{"formula": "Ge4Si2Ta3", "sg": "C222, no. 21", "xc": "HSE06", "calculated band gap [eV]": 0.00}
{"formula": "Br2CaH2O2Pb", "sg": "Cm, no. 8", "xc": "LDA", "calculated band gap [eV]": 3.03}
{"formula": "FePt3Ni2", "sg": "P-1", "case": "P-1 order", "xc": "HSE06", "calculated band gap [eV]": 0.00}
{"formula": "CsIrO6Pu", "sg": "C2/m, no. 12", "xc": "HSE06", "calculated band gap [eV]": 0.00}
{"formula": "(10-10)-oriented GeNiPd surface", "sg": "P-62m, no. 189", "case": "t_film = 10.8 Å", "xc": "HSE12s", "calculated band gap [eV]": 0.00}
{"formula": "BaFrPS4", "sg": "Pnma, no. 62", "xc": "r2SCAN+rVV10", "calculated band gap [eV]": 2.64}
{"formula": "SiI2Br", "sg": "C2/m", "xc": "r2SCAN+rVV10", "calculated band gap [eV]": 3.35}
{"formula": "Cu3HfRhTi", "sg": "P4mm, no. 99", "xc": "PBEsol", "calculated band gap [eV]": 0.00}
{"formula": "Ir4N5P3", "sg": "P1, no. 1", "xc": "PBEsol", "calculated band gap [eV]": 0.33}
{"formula": "Ir3Ni5Ta4", "sg": "C2/m, no. 12", "xc": "HSEsol", "calculated band gap [eV]": 0.00}
{"formula": "F9Se2Tl", "sg": "P-1, no. 2", "xc": "r2SCAN+rVV10", "calculated band gap [eV]": 4.47}
{"formula": "CdPSb", "sg": "C2, no. 5", "xc": "r2SCAN+rVV10", "calculated band gap [eV]": 0.46}